First-principles data

crystal; space group; case; theory; result
Fe3Ge; Fm-3m; -; r²SCAN; "reflectivity at 450 nm 51 %; reflectivity at 550 nm 63 %; reflectivity at 633 nm 62 %; reflectivity at 650 nm 63 %"
Ca3NiTi8F40; P1; (111) surface; PBEsol; surface energy per unit area 0.1 J/m2
trigonal Li3Ag2AuAt6; #157; -; PBEsol; "hole eff. mass (directional harmonic avg.) 0.257 m_e; VRH shear modulus G 4.28 GPa; Hill-averaged Young's modulus 12.01 GPa; highest Γ-point phonon frequency of the simulation cell 289.6 cm⁻¹; mixing energy relative to LiAgAt2 and LiAuAt2 in the P3m1 structure 2.421 meV atom⁻¹; Hill-averaged Poisson ratio 0.403"
tetragonal intermetallic YAg2Zn2; #139; -; r²SCAN; "CIELAB lightness 89; CIE 1976 a* coordinate -4; yellowness (b*) 19; CIELAB chroma C* 19"
trigonal PtRhSbO6; #163; -; r²SCAN; volume 11 Å^3/atom
tetragonal intermetallic BaLaGa; #129; -; r²SCAN; "magnitude of e²qQ/h at the La site 20.4 MHz; highest-frequency La NQR line 4.36 MHz; V_zz(Ga) 3.31 ×10²¹ V/m²; asymmetry parameter of the electric field gradient at Ga 0.00; magnitude of e²qQ/h at the Ga site 13.7 MHz; highest-frequency Ga NQR line 6.84 MHz"
trigonal intermetallic Mo2Zn9Ga3; #164; -; r²SCAN; intrinsic resistivity at 300 K 26 micro-ohm cm
tetragonal barium zirconium nitride (BaZrN2); #129; (100) surface, terminated by BaZrN2 over BaZrN2; r²SCAN; surface energy per unit area 1.1 J/m2